Task: estimate the SevenNet-0 (machine-learned potential) result for rhombohedral Pt3Se8 (space group R-3, No. 148).
Answer: cell volume per atom 21.1 Å3/atom

Task: estimate the r2SCAN+rVV10 result for orthorhombic Zn4Pd4La3 (space group Immm, No. 71).
Answer: net magnetic moment μ 0.00 μB per atom